{"compound": "C₁₄H₁₂CdN₄O₅S₂", "space_group": "No. 15", "method": "r²SCAN+rVV10", "energy above hull [meV/atom]": 228, "cohesive energy [eV/atom]": 4.95, "density [g/cm³]": 1.91}
{"compound": "Ga5As3S3", "space_group": "Pmm2", "method": "DFT (r2SCAN)", "remark": "signs depend on the cell's orientation", "piezoelectric stress coefficient (e15) [C/m²]": -0.31, "piezoelectric stress coefficient (e24) [C/m²]": -0.15, "piezoelectric stress coefficient (e31) [C/m²]": -0.18, "piezoelectric stress coefficient (e32) [C/m²]": 0.06, "piezoelectric stress coefficient (e33) [C/m²]": 0.01}
{"compound": "NbRuCo", "space_group": "P63/mmc", "method": "r²SCAN+rVV10", "volume [Å³/atom]": 14}
{"compound": "Zr₂Hf₂C", "space_group": "No. 123", "system": "superlattice period 3 + 3", "method": "vdW-DF-cx", "remark": "doubtful: it includes the strain energy of another functional's geometry", "formation energy [eV/atom]": -0.3}